K2Pt5Cl12 in P-1, no. 2 was studied in r2SCAN+rVV10, where its volume of the unit cell equals 462.1 Å³, its number of formula units Z equals 1 and its volume per atom equals 24.32 Å³.
KRb3H4Po4 in Imm2, no. 44 was studied in DFT (PBEsol), where its volume of the unit cell equals 766.2 Å³, its number of formula units Z equals 2 and its volume per atom equals 31.93 Å³.
Mo12As3P in Fm-3, no. 202 was studied in DFT (PBEsol), where its volume of the unit cell equals 933.7 Å³ and its number of formula units Z equals 4.
YAl3In2N6 in P3m1, no. 156 was studied in DFT (PBEsol), where its volume of the unit cell (Z = 1) equals 128.5 Å³.